Simulation summary

r2SCAN+rVV10 with HSE06 band edges gives rhombohedral MgAl2Se4(0001) grown on tetragonal SnO2(100) a valence band offset Ev(MgAl2Se4) − Ev(SnO2) of 2.81 eV and a conduction band offset Ec(MgAl2Se4) − Ec(SnO2) of 1.92 eV.
r2SCAN+rVV10 with dielectric-dependent hybrid r2SCAN band edges gives I-42d CuInS2(103) on I-42d AgGaS2(103), fit 2 (remark: not checked against measurements) a valence band offset Ev(CuInS2) − Ev(AgGaS2) of 0.81 eV and a conduction band offset Ec(CuInS2) − Ec(AgGaS2) of -0.69 eV.
r2SCAN+rVV10 with HSE06 band edges predicts that trigonal Si3N4(10-10) grown on orthorhombic Bi2GeO5(100) has a valence band offset Ev(Si3N4) − Ev(Bi2GeO5) of 1.02 eV and a conduction band offset Ec(Si3N4) − Ec(Bi2GeO5) of 3.63 eV.
r2SCAN+rVV10 with HSE06 band edges predicts that C2221 Y3TaO7(010) on Immm LiC(011), fit 2 has a valence band offset Ev(Y3TaO7) − Ev(LiC) of 0.0908 eV and a conduction band offset Ec(Y3TaO7) − Ec(LiC) of 0.513 eV.
Measurements on the interface of ZnS with ZnO find a valence band offset of 1.7 eV (ZnS's edge is the higher, film, 298 K, UPS) and a conduction band offset of 2.15 eV (ZnS's edge is the higher, film, 298 K, derived from measured valence offset and bandgap difference, UPS plus bandgaps). r2SCAN+rVV10 with HSE06 band edges predicts that hexagonal ZnO(11-20) grown on cubic ZnS(110), lattice match 2 has a valence band offset Ev(ZnO) − Ev(ZnS) of -0.885 eV and a conduction band offset Ec(ZnO) − Ec(ZnS) of -1.77 eV.
r2SCAN+rVV10 with HSE06 band edges gives P63/mmc AgCoO2(0001) on P6322 BaAl2O4(0001) a valence band offset Ev(AgCoO2) − Ev(BaAl2O4) of 2.68 eV and a conduction band offset Ec(AgCoO2) − Ec(BaAl2O4) of -0.16 eV.
r2SCAN+rVV10 with HSE06 band edges predicts that monoclinic SrAl4O7(001) grown on cubic Mg2Si(110) has a valence band offset Ev(SrAl4O7) − Ev(Mg2Si) of -4.07 eV and a conduction band offset Ec(SrAl4O7) − Ec(Mg2Si) of 0.99 eV.
r2SCAN+rVV10 with HSE06 band edges predicts that cubic AlP(110) grown on monoclinic Bi2In4S9(100) has a valence band offset Ev(AlP) − Ev(Bi2In4S9) of 1.67 eV and a conduction band offset Ec(AlP) − Ec(Bi2In4S9) of 1.63 eV.
r2SCAN+rVV10 with HSE06 band edges gives cubic SrCl2(110) grown on orthorhombic SrY2O4(001) a valence band offset Ev(SrCl2) − Ev(SrY2O4) of -0.769 eV and a conduction band offset Ec(SrCl2) − Ec(SrY2O4) of 0.577 eV.
r2SCAN+rVV10 with HSE06 band edges gives tetragonal YPO4(110) grown on tetragonal HfSiO4(110), lattice match 2 a valence band offset Ev(YPO4) − Ev(HfSiO4) of -0.192 eV and a conduction band offset Ec(YPO4) − Ec(HfSiO4) of 0.388 eV.
r2SCAN+rVV10 with HSE06 band edges gives monoclinic NdS2(100) grown on cubic Ge(100) (remark: 4f levels left out) a valence band offset Ev(NdS2) − Ev(Ge) of -1.38 eV and a conduction band offset Ec(NdS2) − Ec(Ge) of -1.04 eV.
hybrid DFT (HSE06) gives tetragonal ZnSiAs2(110) grown on tetragonal InGaP2(100) [zincblende (110)] (remark: not checked against measurements) a valence band offset Ev(ZnSiAs2) − Ev(InGaP2) of 0.24 eV and a conduction band offset Ec(ZnSiAs2) − Ec(InGaP2) of 0.14 eV.
r2SCAN+rVV10 with HSE06 band edges predicts that Cmc21 Rb2Se3(010) on P4mm PbTiO3(100) has a valence band offset Ev(Rb2Se3) − Ev(PbTiO3) of 0.87 eV and a conduction band offset Ec(Rb2Se3) − Ec(PbTiO3) of -0.44 eV.
r2SCAN+rVV10 with HSE06 band edges predicts that F-43m ZnTe(110) on F-43m ZnS(110) has a valence band offset Ev(ZnTe) − Ev(ZnS) of 1.36 eV and a conduction band offset Ec(ZnTe) − Ec(ZnS) of -0.01 eV.
r2SCAN+rVV10 with HSE06 band edges predicts that Pnma GaO2H(100) on Pm-3m BaSnO3(100) has a valence band offset Ev(GaO2H) − Ev(BaSnO3) of -0.964 eV and a conduction band offset Ec(GaO2H) − Ec(BaSnO3) of 1.98 eV.
r2SCAN+rVV10 predicts that tetragonal MgGeP2(101) grown on tetragonal AgGaSe2(101), lattice match 3 (remark: this method missed its lab check) has a valence band offset Ev(MgGeP2) − Ev(AgGaSe2) of -0.21 eV and a conduction band offset Ec(MgGeP2) − Ec(AgGaSe2) of 0.65 eV.
r2SCAN+rVV10 with HSE06 band edges gives cubic Si(111) grown on cubic RbCl(100) a valence band offset Ev(Si) − Ev(RbCl) of 3.55 eV and a conduction band offset Ec(Si) − Ec(RbCl) of -1.63 eV.
r2SCAN+rVV10 with HSE06 band edges predicts that P-4m2 InGaAs2(112) [zincblende (110)] on Imma NiFe2O4(100) [spinel (110)] has a valence band offset Ev(InGaAs2) − Ev(NiFe2O4) of 1.40 eV and a conduction band offset Ec(InGaAs2) − Ec(NiFe2O4) of -0.56 eV.
r2SCAN+rVV10 with HSE06 band edges gives trigonal PtS2(0001) grown on cubic Ge(111) a valence band offset Ev(PtS2) − Ev(Ge) of -0.519 eV and a conduction band offset Ec(PtS2) − Ec(Ge) of 0.00959 eV.
r2SCAN+rVV10 with HSE06 band edges gives orthorhombic ThS2(100) grown on cubic MgO(100) a valence band offset Ev(ThS2) − Ev(MgO) of -0.412 eV and a conduction band offset Ec(ThS2) − Ec(MgO) of -5.46 eV.
r2SCAN+rVV10 with HSE06 band edges gives P4/nmm AgLaOS(001) on I-4 ZnGa2Te4(001), fit 2 a valence band offset Ev(AgLaOS) − Ev(ZnGa2Te4) of -0.604 eV and a conduction band offset Ec(AgLaOS) − Ec(ZnGa2Te4) of 0.250 eV.
r2SCAN+rVV10 with HSE06 band edges predicts that P4/nmm NdOBr(001) on F-43m GaAs(100) (remark: 4f levels left out) has a valence band offset Ev(NdOBr) − Ev(GaAs) of -3.15 eV and a conduction band offset Ec(NdOBr) − Ec(GaAs) of 1.04 eV.
r2SCAN+rVV10 with HSE06 band edges predicts that R3m MoS2(0001) on C2/m In2Si2O7(110) has a valence band offset Ev(MoS2) − Ev(In2Si2O7) of 2.82 eV and a conduction band offset Ec(MoS2) − Ec(In2Si2O7) of -0.550 eV.
r2SCAN+rVV10 with HSE06 band edges gives Fm-3m MgS(100) on I4/mmm Ba2ZrS4(001), fit 2 a valence band offset Ev(MgS) − Ev(Ba2ZrS4) of 0.207 eV and a conduction band offset Ec(MgS) − Ec(Ba2ZrS4) of 2.68 eV.